Calculated properties

Compound & Space group & Method & Remark & Result \\
\hline
tetragonal ZnAu₂I₄ & #121 & r2SCAN+rVV10 & - & cell volume 474.3 Å³; number of formula units Z 2 \\
tetragonal K₂AlH₅ & #123 & GGA-PBEsol & - & cell volume 120.2 Å³; number of atoms in the cell 8; volume per atom 15.03 Å³ \\
triclinic Sr₆Co₃NiO₁₂ & #1 & PBE+U & - & conventional cell volume 289.1 Å³; number of atoms in the cell 22; volume per atom 13.14 Å³ \\
tetragonal PtAg₈ & #139 & LDA & - & unit cell volume (18 atoms) 285.4 Å³; volume per atom 15.86 Å³ \\
orthorhombic La₂HfO₄ & #62 & r²SCAN & - & conventional cell volume (Z = 4) 521.4 Å³ \\
L12 PdCu₃ & - & GGA-PBE & - & unit-cell volume 51.28 Å³; number of atoms in the cell 4 \\
tetragonal SrAg₂F₈ & #97 & r²SCAN & - & volume of the unit cell 348.6 Å³; number of formula units Z 2 \\
SrMo8O24 & Pm-3 & r²SCAN & - & unit-cell volume 437.2 Å³; number of atoms in the cell 33 \\
NdCd & Pm-3m & r²SCAN & doubtful: the cells may be in different spin or electronic states, so their differences needn't come from the stated change & conventional cell volume 60.16 Å³; number of formula units Z 1 \\
In2MoO6 & P42/mnm & HSE & - & volume of the unit cell (18 atoms) 219.6 Å³; volume per atom 12.20 Å³ \\
monoclinic SnGe₂O₆ & #5 & rigid-ion Morse (force field) & - & unit cell volume (Z = 2) 327.9 Å³ \\
tetragonal Ti₆CoCu & #139 & r²SCAN & - & unit-cell volume 243.9 Å³; number of atoms in the cell 16 \\
orthorhombic Zr₂TiV₃O₂ & #44 & GGA-PBEsol & - & volume of the unit cell 213.0 Å³; number of formula units Z 2; volume per atom 13.31 Å³ \\
CrFeRh2 & I4/mmm & SevenNet-0 (machine-learned potential) & - & volume of the unit cell 422.6 Å³; number of atoms in the cell 32 \\
tetragonal LiAgCl₂ & #122 & r²SCAN & - & volume of the unit cell (Z = 4) 371.5 Å³; volume per atom 23.22 Å³ \\
L10 NiPd & - & HSE & - & volume of the unit cell 27.07 Å³; number of atoms in the cell 2 \\
monoclinic Zn₂PbSeS₃ & #8 & PET-MAD-S 1.6+D3(BJ) (machine-learned potential) & - & cell volume V 330.4 Å³; number of atoms in the cell 14 \\
orthorhombic HSi₃O₅F & #40 & r²SCAN & - & unit cell volume 837.6 Å³; number of atoms in the cell 40 \\
orthorhombic YAu₄Si₂ & #65 & r²SCAN & - & cell volume (Z = 2) 255.4 Å³; volume per atom 18.24 Å³ \\
tetragonal MgZr₂Ir₃ & #123 & PET-OMat-S (machine-learned potential) & - & cell volume V (6 atoms) 103.5 Å³ \\
SrCaMg4Pt2 & Pm & HSE & - & unit cell volume 192.2 Å³; number of atoms in the cell 8; volume per atom 24.03 Å³ \\
cubic K₃TaSe₄ & #217 & r²SCAN & - & cell volume V (16 atoms) 520.2 Å³ \\
tetragonal TaFePtPd & #119 & LDA & - & volume of the unit cell (Z = 2) 112.1 Å³ \\
orthorhombic Ni₂NbSi & #63 & r²SCAN & - & volume of the unit cell (Z = 4) 203.0 Å³; volume per atom 12.69 Å³ \\
HgTe & P3221 & GGA-PBEsol & - & unit cell volume 179.8 Å³; number of formula units Z 3 \\
tetragonal SrAg₆Si₂ & #123 & LDA & - & unit cell volume (Z = 1) 159.7 Å³; volume per atom 17.74 Å³ \\
monoclinic POF₂ & #4 & r2SCAN+D4 & - & cell volume V 234.6 Å³; number of formula units Z 4 \\
InAl6P7 & R3m & r²SCAN & - & volume of the conventional unit cell (hexagonal axes, Z = 3) 892.3 Å³ \\
rhombohedral ordered In₀.₂Ga₀.₆Al₀.₂As & #160 & B3LYP & - & volume of the unit cell (hexagonal axes, 30 atoms) 750.9 Å³; volume per atom 25.03 Å³ \\
tetragonal LaNi₂Sn₂ & #129 & r²SCAN & - & cell volume V (Z = 2) 203.3 Å³; volume per atom 20.33 Å³ \\
hexagonal SrIr₃Be₂ & #191 & r²SCAN & - & cell volume 88.80 Å³; number of formula units Z 1; volume per atom 14.80 Å³ \\
rhombohedral GeCl₃ & #148 & rev-vdW-DF2 & - & conventional cell volume (hexagonal axes, 24 atoms) 717.6 Å³ \\